DFT results

Q: What does r2SCAN give for Ga1 Ni5 Rh2 (P4/mmm)?
A: The shear modulus μ is 87 GPa and the modulus of elasticity in tension is 230 GPa.

Q: What does r2SCAN give for Al15 La2 Mg2 (R$\bar{3}$m)?
A: The shear modulus μ is 34.7 GPa, the modulus of elasticity in tension is 90.4 GPa, the Poisson's ratio σ is 0.30, the crystallographic density D$_{x}$ is 3.38 g cm⁻³, the K is 75.8 GPa and the universal anisotropy index A^U is 0.22.

Task: estimate the r2SCAN+rVV10 result for F8 O2 V2 Zn1 (P$\bar{1}$).
Answer: shear modulus μ 13.9 GPa, modulus of elasticity in tension 34.0 GPa, Poisson's ratio σ 0.23, crystallographic density D$_{x}$ 3.36 g cm⁻³, K 17.2 GPa and universal anisotropy index A^U 4.6

Q: What does r2SCAN give for Mg2 Pt1 Sn1 (P6$_{3}$/mmc)?
A: The shear modulus μ is 41.3 GPa, the modulus of elasticity in tension is 108 GPa, the Poisson's ratio σ is 0.31, the crystallographic density D$_{x}$ is 7.72 g cm⁻³, the K is 91.7 GPa and the universal anisotropy index A^U is 1.0.

Q: What does r2SCAN give for Al8 Cu4 Lu1 (I4/mmm)?
A: The shear modulus μ is 72.5 GPa, the modulus of elasticity in tension is 180 GPa, the Poisson's ratio σ is 0.24, the crystallographic density D$_{x}$ is 5.58 g cm⁻³, the K is 116 GPa and the universal anisotropy index A^U is 0.05.

Q: What does r2SCAN+rVV10 give for In2 Mn1 S2 Se2 (C2)?
A: The shear modulus μ is 16.6 GPa, the modulus of elasticity in tension is 43.0 GPa, the Poisson's ratio σ is 0.30, the crystallographic density D$_{x}$ is 4.61 g cm⁻³, the K is 34.8 GPa and the universal anisotropy index A^U is 1.4.

Task: estimate the r2SCAN result for Pd2 Rh1 Y8 (C2/m).
Answer: shear modulus μ 21.0 GPa, modulus of elasticity in tension 56.3 GPa, Poisson's ratio σ 0.34, crystallographic density D$_{x}$ 5.91 g cm⁻³, K 58.5 GPa and universal anisotropy index A^U 0.98

Task: estimate the r2SCAN result for Ga3 La1 Rh1 (Cmcm).
Answer: shear modulus μ 52.1 GPa, modulus of elasticity in tension 133 GPa, Poisson's ratio σ 0.28, crystallographic density D$_{x}$ 7.70 g cm⁻³, K 99.8 GPa and universal anisotropy index A^U 0.14

Q: What does r2SCAN give for C2 Co1 La1 (Cc)?
A: The shear modulus μ is 75.2 GPa, the modulus of elasticity in tension is 195 GPa, the Poisson's ratio σ is 0.29, the crystallographic density D$_{x}$ is 6.82 g cm⁻³, the K is 157 GPa and the universal anisotropy index A^U is 0.37.

Task: estimate the r2SCAN result for Ca2YNbO6 (P21/c).
Answer: shear modulus μ 81.0 GPa, modulus of elasticity in tension 206 GPa, Poisson's ratio σ 0.27, crystallographic density D$_{x}$ 4.55 g cm⁻³, K 150 GPa and universal anisotropy index A^U 0.17

Q: What does r2SCAN give for Ni8Ir18Sn (Immm)?
A: The shear modulus μ is 152 GPa and the modulus of elasticity in tension is 394 GPa.

Task: estimate the r2SCAN+U result for Co4 Cu13 Mg6 O26 Sb3 (R3).
Answer: shear modulus μ 56 GPa and modulus of elasticity in tension 147 GPa